First-principles data

When VBr2 [P-3m1] is calculated with r2SCAN+U+rVV10, the vibrational entropy (50 K) is 13.5 J/(mol K), the vibrational entropy (100 K) is 40.5 J/(mol K), the vibrational entropy (200 K) is 82.2 J/(mol K), the vibrational entropy (298 K) is 109.8 J/(mol K), the vibrational entropy (600 K) is 160.8 J/(mol K) and the vibrational entropy (1000 K) is 198.9 J/(mol K).

When Sr6TaO8 [Fm-3m] is calculated with DFT (r2SCAN), the isochoric heat capacity (50 K) is 80 J/(mol K), the isochoric heat capacity (100 K) is 177 J/(mol K), the isochoric heat capacity (200 K) is 285 J/(mol K), the isochoric heat capacity (298 K) is 326 J/(mol K), the isochoric heat capacity (600 K) is 360 J/(mol K) and the isochoric heat capacity (1000 K) is 369 J/(mol K).

When CuCoAuSe3 [P3m1] is calculated with PET-MAD, harmonic, at constant volume, on a structure that the potential relaxed and DFT didn't, the harmonic heat capacity at 298 K by a learned potential is 139.8 J/(mol K).

We ran PBEsol+DMFT on MnFe2C [P21/c] and found that its electronic heat capacity coefficient γ is 19.224 mJ/(mol K²).

When Sr2AgZn [Fm-3m] is calculated with DFT (r2SCAN), the energy above hull is 65 meV/atom, the cohesive energy is 2.16 eV/atom, the states at Fermi level is 0.84 per eV per atom, the unenhanced Sommerfeld coefficient is 7.88 mJ/(mol K²) and the density is 4.90 g/cm³.

We ran r2SCAN+rVV10 on V3MoS8 [Cm] and found that its energy above hull is 26 meV/atom, its cohesive energy is 4.80 eV/atom, its states at Fermi level is 0.17 per eV per atom, its unenhanced Sommerfeld coefficient is 4.8 mJ/(mol K²) and its density is 3.98 g/cm³.

When PbZrO4 [P2/c] (element: Zr) is calculated with harmonic phonons in HSE06 (as a correction to r2SCAN's), the ratio of the lowest phonon gap's upper edge to its lower (1 if there is no gap) by HSE06 is 1, the zero-point energy by HSE06 is 62.6 meV per atom, the vibrational entropy at 298 K by HSE06 is 122.4 J/(mol K), the harmonic heat capacity at 298 K by HSE06 is 117.6 J/(mol K), the mean frequency of Zr's vibrations by HSE06 is 217 cm⁻¹ and the mean force constant of Zr by HSE06 is 320 N/m.

We ran DFT (r2SCAN) on La2Ga2Al5 [P4/mmm] and found that its energy above hull is 94 meV/atom, its cohesive energy is 3.93 eV/atom, its states at Fermi level is 0.27 per eV per atom, its unenhanced Sommerfeld coefficient is 5.58 mJ/(mol K²) and its density is 4.84 g/cm³.